[SevenNet-0 (machine-learned potential)] Rb2OsRuF12 [C2]: volume of the unit cell (Z = 2) = 694.0 Å³
[DFT-LDA] rhombohedral C3GeSi4 [R3m]: volume of the unit cell (hexagonal axes, Z = 3) = 302.1 Å³, volume per atom = 12.59 Å³
[r²SCAN+rVV10] C16H10F2O3 [P-1]: volume of the unit cell = 573.5 Å³, number of formula units Z = 2, volume per atom = 9.250 Å³
[r²SCAN] AuRuO2 [R-3m]: volume of the unit cell (hexagonal axes, Z = 3) = 149.0 Å³
[r²SCAN] monoclinic CdMg2S2Se2Zn [C2]: volume of the unit cell = 386.2 Å³, number of formula units Z = 2
[r²SCAN0] cubic LiRuSiTa [F-43m]: volume of the unit cell (Z = 4) = 212.9 Å³
[r²SCAN] spinel Ge2N4Si: volume of the unit cell (Z = 8) = 524.7 Å³, volume per atom = 9.370 Å³
[r²SCAN] monoclinic Au3RhSr6 [P2_1/c]: volume of the unit cell (20 atoms) = 686.8 Å³, volume per atom = 34.34 Å³
[GGA-PBEsol] tetragonal Au8Cr [I4/mmm]: volume of the unit cell (Z = 2) = 301.4 Å³, volume per atom = 16.75 Å³
[r²SCANh] monoclinic In2O7Si2 [P2_1/c]: volume of the unit cell (22 atoms) = 259.2 Å³, volume per atom = 11.78 Å³
[r²SCAN+rVV10] Be4P2BrCl [I-42m]: volume of the unit cell = 265.6 Å³, number of formula units Z = 2, volume per atom = 16.60 Å³
[r²SCAN] monoclinic CoKN [P2_1/c]: volume of the unit cell = 442.8 Å³, number of formula units Z = 8, volume per atom = 18.45 Å³